Computed values

TiTaZrAl5 [P4/mmm] / PBEsol+DMFT / electronic heat capacity coefficient 8.552 mJ/(mol K²)
TaWMoAs3 [R3] / PBEsol+DMFT / electronic heat capacity coefficient 8.934 mJ/(mol K²)
Hf2Co3Ni4 [C2/m, no. 12] / PBEsol+DMFT / electronic heat capacity coefficient 52.461 mJ/(mol K²)
Nb5Ni [Cmmm, no. 65] / PBEsol+DMFT / electronic heat capacity coefficient 16.590 mJ/(mol K²)
TiGa [Cmcm, no. 63] / PBEsol+DMFT / electronic heat capacity coefficient 4.166 mJ/(mol K²)
V6NiGa [Pm-3] / PBEsol+DMFT / electronic heat capacity coefficient 60.128 mJ/(mol K²)
Ru4PtAl5 [P4/mmm, no. 123] / PBEsol+DMFT / electronic heat capacity coefficient 18.61 mJ/(mol K²)
NbCo2 [P6_3/mmc, no. 194], under biaxial strain of -0.8% in the (0001) plane / PBEsol+DMFT / electronic heat capacity coefficient 14.898 mJ/(mol K²); vs expt.: unstrained NbCo2 (MgCu2 type, Fd-3m): Sommerfeld coefficient = 18.9 mJ/(mol K²)
Ni2AuGa [Cmmm, no. 65] / PBEsol+DMFT / electronic heat capacity coefficient 7.644 mJ/(mol K²)
Co3Ni4 [C2/m, no. 12] / PBEsol+DMFT / electronic heat capacity coefficient 163.73 mJ/(mol K²)
InV4NiSe8 [F-43m] / PBEsol+DMFT / electronic heat capacity coefficient 93.48 mJ/(mol K²)
Fe2Co2Al3Si [P4/mmm], 4 + 4 superlattice / PBEsol+DMFT / electronic heat capacity coefficient 20.424 mJ/(mol K²)
V2Ga, film with its surfaces parallel to the (110) planes, t ≈ 11 Å, outermost Ga atoms replaced with Sn / PBEsol+DMFT / electronic heat capacity coefficient 17.394 mJ/(mol K²)
Sr2Ca2Ru4SiGe3 [I4mm, no. 107], under biaxial strain of +2.4% in the (001) plane / PBEsol+DMFT / electronic heat capacity coefficient 10.60 mJ/(mol K²)
VB [Pnma, no. 62] / PBEsol+DMFT / electronic heat capacity coefficient 1.546 mJ/(mol K²)
MoWAl10 [P312, no. 149] / PBEsol+DMFT / electronic heat capacity coefficient 4.88 mJ/(mol K²)
Co2PtCu2 [R-3m], on the lattice of Co2NiCu2 / PBEsol+DMFT / electronic heat capacity coefficient 38.030 mJ/(mol K²)
Hf5MoCo4 [P4/mmm, no. 123], +3% [100]/[001] shear strain / PBEsol+DMFT / electronic heat capacity coefficient 42.98 mJ/(mol K²)
Fe2YO [Imma, no. 74], -1% [010] uniaxial strain / PBEsol+DMFT (remark: doubtful: the result may have an error that comes from the set-up or the analysis) / electronic heat capacity coefficient 23.120 mJ/(mol K²)
Sc6RuSe2 [P-62m, no. 189] / PBEsol+DMFT / electronic heat capacity coefficient 17.622 mJ/(mol K²)
Co4Pt5Ni4 [I4/m, no. 87] / PBEsol+DMFT / electronic heat capacity coefficient 215.9 mJ/(mol K²)
RhSb3Se8 [R-3m, no. 166] / PBEsol+DMFT / electronic heat capacity coefficient 12.12 mJ/(mol K²)
LaNiPtSn2 [P4/nmm] / PBEsol+DMFT / electronic heat capacity coefficient 6.800 mJ/(mol K²)
Co2ZrSi2 [I4/mmm] / PBEsol+DMFT / electronic heat capacity coefficient 7.905 mJ/(mol K²)